DFT results

GGA-PBE predicts that CaO2H2 (Pnma) has a volume of the conventional unit cell (20 atoms) of 239.2 Å³ and a volume per atom of 11.96 Å³.